Computed values

We ran r2SCAN on Tm(SeO₃)F [P2₁/c] (remark: 4f levels left out) and found that its energy above the convex hull is 0.0 meV atom⁻¹ and its crystal density is 6.74 g/cm^3.